| formula | symmetry | case | functional | remark | result |
|---|---|---|---|---|---|
| In3NiMg3Ge2 | No. 189 | - | r2SCAN | - | plasma frequency ωp 4.15 eV; Fermi velocity vF (rms) 8.38 ×10⁵ m/s; interconnect figure of merit ρλ 26.7 ×10⁻¹⁶ Ω m²; ωp,min 3.13 eV; max. plasma freq. 5.66 eV; ρλ product along the best axis 15.8 ×10⁻¹⁶ Ω m² |
| NiSr2SbO6 | No. 87 | absolute temperature 600 K | r2SCAN+U | - | κL along a in a single 100 nm grain 1.8 W/m-K; lattice thermal conductivity along the b axis within a single 100 nm grain 1.8 W/m-K; intragrain lattice thermal conductivity along c for a grain size of 100 nm 1.7 W/m-K |
| ReW2Ta2 | No. 107 | - | HSE06 | - | E_f -0.25 eV atom⁻¹ |
| Nb5ScC3 | No. 12 | - | r2SCAN | - | ε′(633 nm) 4.2; optical dielectric constant (imaginary part, 633 nm) 20 |
| Al (110)–GaS monolayer interface | - | - | r2SCAN+rVV10 | - | work of separation without relaxation 0.310 J m⁻²; height of the monolayer above the substrate surface 2.984 Å; WF of the contact 4.010 eV; VL shift on addition of the two-dimensional layer 0.028 eV |
| (010) Cu2Ba3O5 surface | No. 71 | 4.0-Å-thick slab | HSE12s+SOC | - | calculated band gap 0.38 eV |
| Ag3SbSe2S2 | No. 5 | silicon dopant on an antimony site, under the most favorable growth conditions for the defect | r2SCAN+rVV10 with HSE06 band edges | further charges may be stable | defect formation energy at the valence band maximum (q = +2) 1.65 eV; defect formation energy at the valence band maximum (q = +1) 1.27 eV; defect formation energy at the valence band maximum (q = -1) 1.13 eV |
| Cu3NiO9P2 | No. 14 | - | r2SCAN+U | - | formation energy relative to the convex hull 0.0 meV per atom; ρ 4.75 g cm⁻³ |
| NiS (02-21) [R3m] contact on PtAs2 (110) [Pa-3] | - | - | r2SCAN+rVV10 with HSE06 band edges | this method failed a lab check: a barrier's change between two metals on one substrate | electron barrier height 0.24 eV |
| InPd2Ta | No. 123 | - | vdW-DF-cx | doubtful: the cell is unstable against strain in DFT | C11 136.2 GPa; C12 164.9 GPa; C13 149.8 GPa; C33 182.5 GPa; C44 54.79 GPa |
| Fe8P | No. 194 | - | r2SCAN | - | calculated band gap 0.00 eV |
| BiOS | No. 139 | - | r2SCAN + SOC | The undoped crystal's own electrons and holes change the coefficient by 10 μV/K or more up to 10¹⁹ per cm³ at 600 K and up to 10²⁰ at 900 K, and the second set's often at heavier doping and lower temperature too. Those values hang on the gap, and on giving electrons and holes the same relaxation time. r2SCAN usually makes a gap too narrow. HSE06 gives these bands a gap of 0.92 eV | intrinsic conductivity per unit relaxation time (σ/τ) at T = 300 K 0.00038 ×10¹⁸ per Ω m s; intrinsic conductivity per unit relaxation time (σ/τ) at T = 600 K 0.12 ×10¹⁸ per Ω m s; intrinsic conductivity per unit relaxation time (σ/τ) at T = 900 K 0.97 ×10¹⁸ per Ω m s |
| Pd9Sr2Ba | No. 166 | - | r2SCAN | - | Ba 5p PDOS per atom integrated over occupied states 6.0; EF-referenced center of mass of the occupied Ba 5p partial DOS -12.94 eV; Pd 4d PDOS per atom integrated over occupied states 9.5; EF-referenced center of mass of the occupied Pd 4d partial DOS -2.36 eV |
| MoInF6 | No. 148 | - | r2SCAN+U | - | net magnetization 0.38 μ_B/atom |
| ZnPt2Mg4 | No. 166 | - | r2SCAN | - | electric field gradient Vzz at Zn 0.57 ×10²¹ V/m²; asymmetry parameter of the electric field gradient at Zn 0.00; size of the Zn NMR quadrupolar coupling CQ 1.67 MHz; position of the highest-frequency peak in the zinc NQR spectrum 0.501 MHz |
| C22H18CuN10O14S4 | P-1 | - | r2SCAN+rVV10 shifted to the HSE06 gap | - | calculated excess of the optical onset over the energy gap 0.32 eV; absorption threshold for vertical transitions at α = 10 μm⁻¹ 3.56 eV; absorption coefficient at 589 nm from direct transitions 0.00 per μm; ideal solar cell efficiency η (thickness L = 0.5 μm, direct absorption) 6.0 % |
| Sn2BaP2 | No. 166 | - | r2SCAN+rVV10 | - | E_vac − E_CBM (monolayer) 3.84 eV; layer thickness z_max − z_min from atomic coordinates 6.99 Å; layer strain upon isolation from the bulk -2.6 %; interlayer spacing in the crystal 9.08 Å; shortest interatomic distance between layers 3.34 Å |
| InPt6Mg5 | No. 123 | - | PBEsol | - | shear modulus of elasticity 64 GPa; E-modulus 167 GPa |
| CrAl3S6 | No. 146 | - | HSE06 | - | calculated Eg^dir 2.99 eV |
| monoclinic Cu2GeS3 | - | neutral missing copper atom | r2SCAN | - | total magnetic moment difference (cell with one vacancy minus perfect cell) 0.00 Bohr magnetons |
| Mo3Pd2N | P4132 | (211) surface | r2SCAN | - | WF 4.24 eV |
| Al3Au8Ca3 | No. 12 | - | r2SCAN | - | average QTAIM atomic volume of Ca 13.5 Å3; average QTAIM atomic volume of Au 27.3 Å3; average QTAIM atomic volume of Al 7.6 Å3 |
| C7H8BrNO2S | No. 14 | - | r2SCAN+rVV10 | - | average QTAIM atomic volume of C 10.8 Å3; average QTAIM atomic volume of H 5.8 Å3; average QTAIM atomic volume of O 18.4 Å3; average QTAIM atomic volume of N 13.9 Å3; average QTAIM atomic volume of S 5.7 Å3; average QTAIM atomic volume of Br 35.0 Å3 |
| Al2CaC2 | No. 164 | under 2 GPa | r2SCAN | - | lowest optical phonon frequency at Γ (imaginary shown as negative) 207.7 1/cm; directionally averaged lattice thermal conductivity κL at 300 K 32.71 W/m-K; basal-plane (⊥ c) lattice thermal conductivity at T = 300 K 38.13 W/m-K; c-axis phonon thermal conductivity κph at T = 300 K 21.87 W/m-K; Tr(κL)/3 at 300 K with zero isotopic mass variance 33.75 W/m-K |
| RbNaZn3O4 | Cm | - | r2SCAN | - | ρ 4.97 g cm⁻³; energy above the convex hull of competing phases 8 meV per atom; E_coh per atom 3.53 eV atom⁻¹ |
| AlMnCrB2 | No. 38 | - | r2SCAN | - | size of the Mn NMR quadrupolar coupling CQ 6.04 MHz; position of the highest-frequency peak in the manganese NQR spectrum 1.66 MHz; electric field gradient Vzz at Al -0.93 ×10²¹ V/m²; asymmetry parameter of the electric field gradient at Al 0.19; size of the Al NMR quadrupolar coupling CQ 3.31 MHz; position of the highest-frequency peak in the aluminum NQR spectrum 0.987 MHz |
| AlNb4C3 MAX phase | - | - | SCAN | - | K0 226 GPa |
| Ga5RuSc | No. 123 | - | r2SCAN | - | volume-normalised absorption cross-section of a small spherical particle in water over 400–700 nm 14 μm²/μm³; volume-normalised absorption cross-section of a small spherical particle in water over 700–1350 nm 5.9 μm²/μm³ |
| CrAuF6 | No. 148 | absolute temperature 600 K | r2SCAN+U | - | κL along a 3.6 W/m-K; lattice thermal conductivity along the b axis 3.6 W/m-K; κph ∥ c 4.8 W/m-K |
| Ga7Ni5Ca | No. 44 | - | r2SCAN | - | ρ × λ (worst axis) 19.1 ×10⁻¹⁶ Ω m² |
| VU2Rb2Se6 | No. 12 | - | r2SCAN+rVV10 | - | size of the V NMR quadrupolar coupling CQ 2.62 MHz; position of the highest-frequency peak in the vanadium NQR spectrum 0.558 MHz |
| Al3V2 | No. 83 | - | PBEsol | without LO-TO splitting | highest-frequency Γ mode without LO–TO splitting 384 1/cm |